First-principles data

At the r²SCAN level, La2Rh2Ag (#127) shows a C_abs/V of a small sphere in water (400–700 nm) of 15 μm²/μm³ and a C_abs/V of a small sphere in water (700–1350 nm) of 4.2 μm²/μm³.
According to r²SCAN, Sr2NiGa3 (#25) has a C_abs/V of a small sphere in water (400–700 nm) of 29 μm²/μm³ and a C_abs/V of a small sphere in water (700–1350 nm) of 5.3 μm²/μm³.
According to r²SCAN+rVV10, Cs2Hg2SnI4 (#139) has a C_abs/V of a small sphere in water (400–700 nm) of 13 μm²/μm³ and a C_abs/V of a small sphere in water (700–1350 nm) of 6.3 μm²/μm³.
According to r²SCAN, La3AuAl3 (C2/m) has a C_abs/V of a small sphere in water (400–700 nm) of 19 μm²/μm³ and a C_abs/V of a small sphere in water (700–1350 nm) of 5.6 μm²/μm³.
According to r²SCAN, MnPdPt2 (#139) has a C_abs/V of a small sphere in water (400–700 nm) of 12 μm²/μm³ and a C_abs/V of a small sphere in water (700–1350 nm) of 3.9 μm²/μm³.
At the r²SCAN level, TiV2Co9 (#123) shows a C_abs/V of a small sphere in water (400–700 nm) of 7.4 μm²/μm³ and a C_abs/V of a small sphere in water (700–1350 nm) of 2.6 μm²/μm³.
According to r²SCAN, PdSnSe (#29) has a C_abs/V of a small sphere in water (400–700 nm) of 11 μm²/μm³ and a C_abs/V of a small sphere in water (700–1350 nm) of 2.6 μm²/μm³.
At the r²SCAN level, CaAg2Al (#166) shows a C_abs/V of a small sphere in water (400–700 nm) of 42 μm²/μm³ and a C_abs/V of a small sphere in water (700–1350 nm) of 4.1 μm²/μm³.
At the r²SCAN level, CaPt4In6 (#121) shows a C_abs/V of a small sphere in water (400–700 nm) of 9.3 μm²/μm³ and a C_abs/V of a small sphere in water (700–1350 nm) of 4.0 μm²/μm³.
At the r²SCAN level, TmMo6Se8 (R-3) shows a C_abs/V of a small sphere in water (400–700 nm) of 7.0 μm²/μm³ and a C_abs/V of a small sphere in water (700–1350 nm) of 1.3 μm²/μm³.
According to r²SCAN, Ca4Ag3Sn (#25) has a C_abs/V of a small sphere in water (400–700 nm) of 37 μm²/μm³ and a C_abs/V of a small sphere in water (700–1350 nm) of 6.5 μm²/μm³.
According to r²SCAN, Pd3Ag2As2 (#12) has a C_abs/V of a small sphere in water (400–700 nm) of 20 μm²/μm³ and a C_abs/V of a small sphere in water (700–1350 nm) of 5.2 μm²/μm³.
According to r²SCAN, PtSnSb (#10) has a C_abs/V of a small sphere in water (400–700 nm) of 12 μm²/μm³ and a C_abs/V of a small sphere in water (700–1350 nm) of 6.1 μm²/μm³.
At the r²SCAN level, Zr4InSbN2 (#187) shows a C_abs/V of a small sphere in water (400–700 nm) of 15 μm²/μm³ and a C_abs/V of a small sphere in water (700–1350 nm) of 5.2 μm²/μm³.
According to r²SCAN, La9Ga4 (#87) has a C_abs/V of a small sphere in water (400–700 nm) of 15 μm²/μm³ and a C_abs/V of a small sphere in water (700–1350 nm) of 4.1 μm²/μm³.
According to r²SCAN, Ca2Pd4SnSb3 (#115) has a C_abs/V of a small sphere in water (400–700 nm) of 30 μm²/μm³ and a C_abs/V of a small sphere in water (700–1350 nm) of 5.8 μm²/μm³.
According to r²SCAN, Ti2Nb2C3 (#12) has a C_abs/V of a small sphere in water (400–700 nm) of 14 μm²/μm³ and a C_abs/V of a small sphere in water (700–1350 nm) of 4.9 μm²/μm³.
According to r²SCAN, YNi6P4 (#187) has a C_abs/V of a small sphere in water (400–700 nm) of 16 μm²/μm³ and a C_abs/V of a small sphere in water (700–1350 nm) of 7.5 μm²/μm³.
At the r²SCAN level, YSc2HfAs4 (P2/m) shows a C_abs/V of a small sphere in water (400–700 nm) of 12 μm²/μm³ and a C_abs/V of a small sphere in water (700–1350 nm) of 7.8 μm²/μm³.
At the r²SCAN level, Hf6NbSn2 (#189) shows a C_abs/V of a small sphere in water (400–700 nm) of 14 μm²/μm³ and a C_abs/V of a small sphere in water (700–1350 nm) of 4.3 μm²/μm³.
At the r²SCAN level, HfCo4Rh (#216) shows a C_abs/V of a small sphere in water (400–700 nm) of 12 μm²/μm³ and a C_abs/V of a small sphere in water (700–1350 nm) of 3.5 μm²/μm³.
According to r²SCAN, Ba2MgAu3Al4 (P-4m2) has a C_abs/V of a small sphere in water (400–700 nm) of 23 μm²/μm³ and a C_abs/V of a small sphere in water (700–1350 nm) of 6.2 μm²/μm³.
According to r²SCAN, Hf4S (#13) has a C_abs/V of a small sphere in water (400–700 nm) of 14 μm²/μm³ and a C_abs/V of a small sphere in water (700–1350 nm) of 4.1 μm²/μm³.
According to r²SCAN, Zn17Al2 (#166) has a C_abs/V of a small sphere in water (400–700 nm) of 5.2 μm²/μm³ and a C_abs/V of a small sphere in water (700–1350 nm) of 1.5 μm²/μm³.
According to r²SCAN, Co3RuIr4 (#123) has a C_abs/V of a small sphere in water (400–700 nm) of 7.6 μm²/μm³ and a C_abs/V of a small sphere in water (700–1350 nm) of 2.0 μm²/μm³.
According to r²SCAN, CoGa2 (#70) has a C_abs/V of a small sphere in water (400–700 nm) of 11 μm²/μm³ and a C_abs/V of a small sphere in water (700–1350 nm) of 8.0 μm²/μm³.
According to r²SCAN, SrPt5Sb2 (#71) has a C_abs/V of a small sphere in water (400–700 nm) of 22 μm²/μm³ and a C_abs/V of a small sphere in water (700–1350 nm) of 5.8 μm²/μm³.
At the r²SCAN level, NiAu2Sn2 (#141) shows a C_abs/V of a small sphere in water (400–700 nm) of 17 μm²/μm³ and a C_abs/V of a small sphere in water (700–1350 nm) of 3.2 μm²/μm³.
According to r²SCAN, Sc2CSe (#194) has a C_abs/V of a small sphere in water (400–700 nm) of 13 μm²/μm³ and a C_abs/V of a small sphere in water (700–1350 nm) of 2.0 μm²/μm³.
According to r²SCAN+rVV10, Mo3Te2S4 (#156) has a C_abs/V of a small sphere in water (400–700 nm) of 6.3 μm²/μm³ and a C_abs/V of a small sphere in water (700–1350 nm) of 1.3 μm²/μm³.
According to r²SCAN, CuAlOSe (P4/nmm) has a C_abs/V of a small sphere in water (400–700 nm) of 14 μm²/μm³ and a C_abs/V of a small sphere in water (700–1350 nm) of 3.8 μm²/μm³.
According to r²SCAN, Ca2MgSnN (P4/mmm) has a C_abs/V of a small sphere in water (400–700 nm) of 12 μm²/μm³ and a C_abs/V of a small sphere in water (700–1350 nm) of 12 μm²/μm³.